Simulation summary

| formula | space group | functional | modulus of rigidity [GPa] | Young's modulus [GPa] |
|---|---|---|---|---|
| AlSr$_{3}$LiSb$_{2}$Se$_{2}$ | P2$_{1}$/c | r²SCAN+rVV10 | 29 | 72 |